Formula & Space group & Theory & Result \\
\hline
monoclinic thallium copper tantalum sulfide (Tl3Cu3Ta2S8) & C2 & r2SCAN+rVV10 & Ta–S nearest-neighbor distance 2.27 angstrom; Cu–S nearest-neighbor distance 2.31 angstrom; Tl–S nearest-neighbor distance 3.07 angstrom \\
tetragonal Nb-Mn-Fe compound Nb5Mn4Fe & P4/mmm & r2SCAN & reflectance at 450 nm 61 %; reflectance at 550 nm 63 %; reflectance at 633 nm 63 %; reflectance at 650 nm 62 % \\
orthorhombic PbSi5C6 & Pmm2 & DD-PBE0 & computed energy gap 1.44 eV \\
BaBiCoO4 & P-1 & r2SCAN+U & Co–O nearest-neighbor distance 1.75 angstrom; Bi–O nearest-neighbor distance 2.05 angstrom; Ba–O nearest-neighbor distance 2.62 angstrom \\